Computed values

| Formula | Symmetry | Functional | Remark | Result |
|---|---|---|---|---|
| Ge2N2O | Cmc21 | GGA-PBEsol | - | cell volume (Z = 4) 277.2 Å³ |
| barium zinc oxide | P3₁21 | r²SCAN | - | cell volume 201.5 Å³; number of atoms in the cell 12 |
| La₂Rh₃Zn | P6₃/mmc | PET-OMat-S (machine-learned potential) | - | cell volume (12 atoms) 231.7 Å³ |
| TiTa₂NbC₄ | P4mm | r2SCAN+SOC | - | cell volume 87.43 Å³; number of atoms in the cell 8; volume per atom 10.93 Å³ |
| Zn3CdP8 | P1 | GGA-PBEsol | - | cell volume 241.7 Å³; number of formula units Z 1 |
| sodium tetrachloroindate | I4̄ | r²SCAN | doubtful | cell volume (12 atoms) 401.8 Å³ |
| In2AsP | P-4m2 | GGA-PBE | - | cell volume 112.0 Å³; number of formula units Z 1; volume per atom 27.99 Å³ |
| MgYAlSi₂ | P3m1 | HSE06 | - | cell volume (5 atoms) 105.9 Å³; volume per atom 21.19 Å³ |
| BaMnFe4O8 | P3 | r2SCAN+U | - | cell volume (14 atoms) 176.7 Å³; volume per atom 12.62 Å³ |
| ZrTiGe₂Si₂ | F222 | PET-OMAD-S (machine-learned potential) | - | cell volume 380.7 Å³; number of formula units Z 4 |
| Rh5GeSi2 | Pbam | r²SCAN | - | cell volume 218.1 Å³; number of atoms in the cell 16; volume per atom 13.63 Å³ |
| Ba₂CuAu₃P₈ | C2 | r²SCAN | - | cell volume (28 atoms) 636.6 Å³ |